r²SCAN+rVV10 predicts that C8H8Cl2N4Zn (Ccce, No. 68) has a mean on site force constant (Zn) of 104 N/m, a mean on site force constant (C) of 825 N/m, a mean on site force constant (N) of 643 N/m, a mean on site force constant (H) of 233 N/m and a mean on site force constant (Cl) of 49 N/m.
r2SCAN predicts that W2AgYO8 (P2/c, No. 13) has a mean on site force constant (Ag) of 73 N/m, a mean on site force constant (Y) of 192 N/m, a mean on site force constant (W) of 769 N/m and a mean on site force constant (O) of 250 N/m.
r2SCAN gives tetragonal arsenic pentoxide a mean on site force constant (As) of 652 N/m and a mean on site force constant (O) of 302 N/m.
r²SCAN+U gives MnBaB2O5 (P21/c, No. 14) a mean on site force constant (Ba) of 104 N/m, a mean on site force constant (Mn) of 163 N/m, a mean on site force constant (B) of 619 N/m and a mean on site force constant (O) of 331 N/m.
r²SCAN+U predicts that eldfellite-type NaVS2O8 has a mean on site force constant (Na) of 33 N/m, a mean on site force constant (V) of 329 N/m, a mean on site force constant (S) of 1215 N/m and a mean on site force constant (O) of 370 N/m.
r2SCAN gives Cu2CaGe2 (I4/mmm, No. 139) a mean on site force constant (Ca) of 71 N/m, a mean on site force constant (Cu) of 82 N/m and a mean on site force constant (Ge) of 136 N/m.
r²SCAN+rVV10 gives InMn2CuSe4 (I-42m, No. 121) a mean on site force constant (Cu) of 62 N/m, a mean on site force constant (Mn) of 106 N/m, a mean on site force constant (In) of 137 N/m and a mean on site force constant (Se) of 128 N/m.
r2SCAN gives MgAg2In (Fm-3m) a mean on site force constant (Mg) of 58 N/m, a mean on site force constant (Ag) of 51 N/m and a mean on site force constant (In) of 88 N/m.
r²SCAN+U predicts that orthorhombic Mn2GdO5 has a mean on site force constant (Gd) of 210 N/m, a mean on site force constant (Mn) of 400 N/m and a mean on site force constant (O) of 217 N/m.
r2SCAN gives Mg4As2O (I4/mmm) a mean on site force constant (Mg) of 95 N/m, a mean on site force constant (As) of 112 N/m and a mean on site force constant (O) of 153 N/m.
r²SCAN+rVV10 predicts that GaInZnSe4 (I-4, No. 82) has a mean on site force constant (Zn) of 94 N/m, a mean on site force constant (In) of 147 N/m, a mean on site force constant (Ga) of 156 N/m and a mean on site force constant (Se) of 129 N/m.
r2SCAN predicts that ScY3O6 (Cmc21, No. 36) has a mean on site force constant (Y) of 238 N/m, a mean on site force constant (Sc) of 308 N/m and a mean on site force constant (O) of 171 N/m.
r²SCAN+U predicts that InCrSbO6 (P42nm) has a mean on site force constant (In) of 292 N/m, a mean on site force constant (Cr) of 369 N/m, a mean on site force constant (Sb) of 498 N/m and a mean on site force constant (O) of 226 N/m.
r²SCAN+U predicts that TiAlFeO5 (Cmc21, No. 36) has a mean on site force constant (Fe) of 285 N/m, a mean on site force constant (Al) of 279 N/m, a mean on site force constant (Ti) of 399 N/m and a mean on site force constant (O) of 241 N/m.
r²SCAN+rVV10 predicts that orthorhombic calcium chloride (Pnnm, No. 58) has a mean on site force constant (Ca) of 95 N/m and a mean on site force constant (Cl) of 57 N/m.
r²SCAN+U gives FeCaTeO6 (P-31c, No. 163) (remark: Force constants that were fitted to randomly displaced supercells do give a clearly imaginary mode, which these waves may have missed) a mean on site force constant (Ca) of 99 N/m, a mean on site force constant (Fe) of 383 N/m, a mean on site force constant (Te) of 694 N/m and a mean on site force constant (O) of 221 N/m.